First-principles data

Pm6WO12 (R-3) | r²SCAN | E_form -3.49 eV/atom